First-principles data

Crystal	Symmetry	Method	Least principal strain coefficient in a field along the polar axis [pC/N]	Largest coupling of a shear thickness vibration [%]	Largest transverse coefficient e31,f of a clamped film [C/m²]	Largest harvesting figure e31,f²/ε [GPa]
rhombohedral PbZrO3	R3m	DFT-LDA	2.6	35.6	3.90	33.9
BaGaO(BO3)	P3	DFT (PBEsol)	-11.2	33.2	1.53	14.2